According to r2SCAN+rVV10, C₁₇H₁₁NO (space group Pc) has a Bader volume averaged over C sites of 10.4 Å3, a Bader volume averaged over H sites of 6.5 Å3, a Bader volume averaged over O sites of 14.7 Å3 and a Bader volume averaged over N sites of 21.5 Å3.
According to r2SCAN meta-GGA, Sc₃Hf₃TaN₈ (space group R3̄m) has an imaginary part of the interband dielectric function at 0.5 eV of 2.6, an imaginary part of the interband dielectric function at 0.75 eV of 1.0, an imaginary part of the interband dielectric function at 1 eV of 4.6, an imaginary part of the interband dielectric function at 1.25 eV of 3.1, an imaginary part of the interband dielectric function at 1.5 eV of 1.2 and an imaginary part of the interband dielectric function at 2 eV of 0.45.
At the r2SCAN meta-GGA level, Sc₂Fe₃Ga (space group R3̄m) shows a density of states at the Fermi level of 0.61 per eV per atom.
At the r2SCAN meta-GGA level, MgNiRhSn (space group F4̄3m) shows an optical reflectivity R at 450 nm of 38 %, an optical reflectivity R at 550 nm of 43 %, an optical reflectivity R at 633 nm of 46 % and an optical reflectivity R at 650 nm of 46 %.
At the r2SCAN meta-GGA level, apatite-type barium arsenate chloride shows a ratio of bulk to shear moduli (K/G) of 2.04, a longitudinal speed of sound of 4.46 km/s, a transverse acoustic velocity of 2.43 km/s, a mean sound velocity vm of 2.71 km/s, a Debye temperature (ΘD) of 308 K and a κ_min of 0.76 W m⁻¹ K⁻¹.
According to r2SCAN+U+rVV10, InSn₂VCl₈ (space group P1̄) has a theoretical electronic band gap of 1.15 eV.
According to r2SCAN with HSE06 band edges, a Ce dopant on a Zn site (Ce_Zn) in MgZn₇O₈ (space group P3m1) (site 1b at 1/3 2/3 0.5, in the growth that favours it most) (remark: further charges may be stable) has a formation energy at the VBM for charge state +2 of -2.78 eV and a formation energy at the VBM for charge state +1 of -1.07 eV.
According to r2SCAN meta-GGA, Rb₂Se₂O₇ (space group C2/c) has a highest polar longitudinal optical phonon frequency of 986 cm-1.
According to r2SCAN meta-GGA, columbite-type MgV2O6 (space group Pbcn) has a shortest V–O bond length of 1.66 Å and a shortest Mg–O bond length of 2.05 Å.
According to r2SCAN+rVV10, Ba₈AuAs₅ (space group I4̄) has a shear elastic modulus of 19.4 GPa, a Young's modulus E of 48.5 GPa, a ν of 0.25, a density of 5.67 g/cm³, a bulk modulus of elasticity of 32.8 GPa and a universal elastic anisotropy index of 0.39.
At the r2SCAN+rVV10 level, C₁₉H₁₅N₃O₂ (space group P1̄) shows a hole mass along an axis tilted 10° from [110] of 8.9 m0 and a hole mass along an axis tilted 2° from [11̄0] of 16 m0.
At the r2SCAN+rVV10 shifted to the HSE06 gap level, Tl₃Pu₃TiS₈ (space group R3̄m) shows a long-wavelength index of refraction of 2.86, an ion-clamped dielectric constant of 8.18, a real refractive index (589 nm) of 3.19, a long-wavelength birefringence of 0.384, a birefringence Δn at 589 nm of 0.449 and a direct-transition absorption onset at α = 1 × 10⁴ cm⁻¹ of 1.38 eV.
At the r2SCAN with hybrid band edges level, the a-Zr₀.₈Al₀.₂O₁.₉/GaN insulator-semiconductor interface (remark: a learned potential made the glass; this method failed a lab check: barrier for electrons) shows a conduction-band offset ΔEc (Zr₀.₈Al₀.₂O₁.₉ relative to GaN) of 1.656 eV.
At the HSE06 hybrid DFT level, SrAg2GeTe4 (space group I222) shows a theoretical electronic band gap of 0.00 eV.
At the HSE06 hybrid DFT level, Mg₂Cd₃S₃Se₂ (space group Imm2) (+1% uniaxial strain along [001]) shows a longest Cd–X distance (X = first-shell neighbor) of 2.644 Å and an average transverse strain of -0.403 %.
At the r2SCAN meta-GGA level, Ba₂MgCuZn₂ (space group Ibam) shows a net magnetic moment μ of 0.09 μB per atom.
According to PET-OMat-S (machine-learned potential), the neutral Mo vacancy (Vac_Mo) (site 2 of 2) in VMo₂TaS₈ (space group Pmm2) (24-atom cell, from the pure elements) (remark: doubtful: it includes the strain energy of another functional's geometry) has a formation energy of 5.02 eV.
At the HSE06 hybrid DFT level, a substitutionally disordered alloy of InAs₁₋ₓSbₓ (x = 0.756) (space group F4̄3m) shows a theoretical electronic band gap Eg with SOC included of 0.06 eV and a theoretical bowing constant of the band gap of 0.63 eV.
According to r2SCAN meta-GGA, TmCd₂ (space group P6/mmm) has a formation energy of -0.35 eV per atom.
According to r2SCAN meta-GGA, BaSrSiO₄ (space group P2₁2₁2₁) has a convex hull distance ΔE_hull of 0.0 meV/atom, an E_coh of 6.13 eV per atom and a density of 5.08 g/cm³.
According to r2SCAN+rVV10, K₂Bi₂SnS₆ (space group C2/m) has a shortest Sn–S bond length of 2.55 Å, a shortest Bi–S bond length of 2.80 Å and a shortest K–S bond length of 3.16 Å.
At the HSE06 hybrid DFT level, a F dopant on a S site (F_S) in KCuZrS₃ (space group Cmcm) (site 8f at 0 0.38 0.55) (remark: further charges may be stable) shows a (+/0) CTL above the VBM of 1.47 eV and a (+/0) CTL below the CBM of 0.01 eV.
According to r2SCAN meta-GGA, UGeS (space group P4/nmm) has a U-projected spin moment magnitude from a calculation with spin-orbit coupling of 1.99 Bohr magnetons.
At the GW (G0W0@r2SCAN) level, Tl₂HgSiSe₄ (space group I4̄2m) shows a theoretical Eg (direct) of 1.74 eV, a quasiparticle renormalization factor Z at the VBM of 0.77, a quasiparticle weight at the conduction band minimum of 0.80, a theoretical electronic band gap Eg with SOC included of 1.51 eV and a theoretical Eg^dir (with SOC) of 1.51 eV.
At the TPSS level, Mg₄Pd₂GaAl (space group P6̄m2) (remark: doubtful: the k-mesh, or the interpolation on it, may be too coarse) shows an electronic DOS in a window of about ±0.4 eV centered on the Fermi energy of 0.291 states/eV per atom.
At the r2SCAN+DMFT at 600 K with a fixed double counting, paramagnetic level, Ir2FeGa (space group Cmcm) (double counting: fixed, kelvin: 600) shows a DMFT gap in the paramagnetic phase of 0.0 eV.
At the r2SCAN with HSE06 band edges level, Ti on Nb's site in Ba2InNbO6 (space group Fm-3m) (remark: further charges may be stable) shows a number of unpaired electrons (q = +1) of 0.00, a number of unpaired electrons (q = 0) of 1 and a number of unpaired electrons (q = -1) of 0.00.
According to r2SCAN with HSE06 band edges, interstitial H (Hᵢ) in Ca₂ZnO₃ (space group Cmc2₁) has a (+/-) CTL above the VBM of 3.27 eV and a (+/-) CTL below the CBM of 0.80 eV.
At the rVV10 level, C₆Cl₄S₄ (space group P2₁/c) (+2.4% uniaxial strain along [001]) shows a hole effective mass mh* harmonically averaged over directions of 2.752 m0, a strain energy of 0.116 meV/atom and a uniaxial stress (tension positive) of 0.056 GPa.
At the r2SCAN meta-GGA level, Mg2Rh5SnB2 (space group P4/mbm) shows a Vzz(Mg) of 0.45 ×10²¹ V/m², a ηQ(Mg) of 0.32, an absolute value of the nuclear quadrupole coupling constant of magnesium of 2.17 MHz, a highest ν_NQR(Mg) of 0.638 MHz, a Vzz(Sn) of 13.2 ×10²¹ V/m² and a ηQ(Sn) of 0.00.
At the r2SCAN meta-GGA level, Zn₂TeS (space group Cm) shows a max. longitudinal piezo coefficient e of 0.07 C/m2, a max. longitudinal piezo coefficient d of 0.7 pC/N, a maximum shear piezoelectric charge constant of 1.0 pC/N, a magnitude of dh of 0.7 pC/N, a max. longitudinal piezo voltage constant g of 7.8 mV m/N and a highest thickness coupling coefficient k_t² of 0.1 %.
At the r2SCAN meta-GGA level, BaPd₂Al (space group R3̄m) shows an absolute value of the nuclear quadrupole coupling constant of palladium of 114 MHz, a highest ν_NQR(Pd) of 34.2 MHz, a Vzz(Al) of 3.30 ×10²¹ V/m², a ηQ(Al) of 0.00, an absolute value of the nuclear quadrupole coupling constant of aluminum of 11.7 MHz and a highest ν_NQR(Al) of 3.51 MHz.